Computed values

| compound | symmetry | system | functional | remark | result |
|---|---|---|---|---|---|
| Ti2VSn | P4/mmm | (110) surface, 4.7 Å film | LDA | - | N(E) within ~0.2 eV of E_F 1.258 states/eV per atom; near-E_F spin polarization -6.81 %; max. atomic spin moment m_s 1.506 μ_B |
| YZr₃ | #194 | - | mBEEF | - | N(E) within ~0.2 eV of E_F 0.828 states/eV per atom |
| tin ditelluride (SnTe₂) | #58 | - | r²SCAN+SOC | - | N(E) within ~0.2 eV of E_F 0.256 states/eV per atom |
| Ta3MoSi2 | Fmm2 | (110) surface, 6.5 Å film | HSE06 | - | N(E) within ~0.2 eV of E_F 0.408 states/eV per atom |
| Cu2MoCl6 | R3 | - | rev-vdW-DF2 | - | N(E) within ~0.2 eV of E_F 0.536 states/eV per atom; near-E_F spin polarization 100 %; max. atomic spin moment m_s 1.727 μ_B |
| YbPd₂Pt | #123 | +1.6% biaxial strain in the (001) plane | r²SCAN+D3(BJ)-ATM | doubtful: the average over energy may be far from the value at the Fermi level itself, and can even change the other way | N(E) within ~0.2 eV of E_F 4.506 states/eV per atom |
| Rh2Pd3 | - | (0001) film, about 11 Å thick ({111} on the underlying cubic axes), with Ru for the outermost Rh | PBEsol | - | N(E) within ~0.2 eV of E_F 1.495 states/eV per atom |
| B2 ErZn | - | - | SOGGA | - | N(E) within ~0.2 eV of E_F 2.805 states/eV per atom; mean Fermi velocity ⟨v_F⟩ 1.048 10⁵ m/s; near-E_F spin polarization -77.30 %; max. atomic spin moment m_s 2.450 μ_B |
| Y4Ge2N | I4/mmm | - | r2SCAN | - | N(E) within ~0.2 eV of E_F 0.694 states/eV per atom |
| Co₅Ni₃Pt₂ | #38 | +2.25% shear strain between [010] and [001] | HSE06 | - | N(E) within ~0.2 eV of E_F 0.298 states/eV per atom; near-E_F spin polarization -27.84 %; max. atomic spin moment m_s 2.260 μ_B |
| Mo₄Rh₃Pt | #35 | - | r²SCAN+SOC | - | N(E) within ~0.2 eV of E_F 0.607 states/eV per atom |
| V₅Ge | #189 | on the lattice of Ti5Ge | OFR2 | - | N(E) within ~0.2 eV of E_F 1.695 states/eV per atom |
| Mo₂AlC | #166 | - | r2SCAN | - | N(E) within ~0.2 eV of E_F 1.042 states/eV per atom; mean Fermi velocity ⟨v_F⟩ 3.092 10⁵ m/s |
| PdPt₅Ag₂ | #71 | +1.6% uniaxial strain along [001] | WC | - | N(E) within ~0.2 eV of E_F 0.968 states/eV per atom |
| B19 MoRh | - | +2.4% uniaxial strain along [010] | AM05 | - | N(E) within ~0.2 eV of E_F 0.781 states/eV per atom; mean Fermi velocity ⟨v_F⟩ 5.005 10⁵ m/s; uniaxial stress (tension positive) 10.49 GPa |
| Mn₂Fe₃Al | #123 | - | OFR2 | - | N(E) within ~0.2 eV of E_F 0.702 states/eV per atom; near-E_F spin polarization 83.68 %; max. atomic spin moment m_s 2.139 μ_B |